First-principles data

formula; symmetry; system; method; result
BaN8Si6; Imm2; positive charge carriers (holes); HSE06 with spin–orbit coupling; "maximum power factor per unit relaxation time (PF/τ) at room temperature 19 ×10¹⁰ W/(m K² s); maximum power factor per unit relaxation time (PF/τ) at 600 K 34 ×10¹⁰ W/(m K² s); maximum power factor per unit relaxation time (PF/τ) at 900 K 39 ×10¹⁰ W/(m K² s)"
InSbTe3; Pnma; 121Sb Mössbauer spectrum; r2SCAN+rVV10; "Sb isomer shift relative to InSb -5.51 mm/s; signed quadrupole coupling constant (QCC) of Sb 7.56 mm/s; EFG V_zz (Sb) -17.2 ×10²¹ V/m²; η_Q(Sb) 0.12"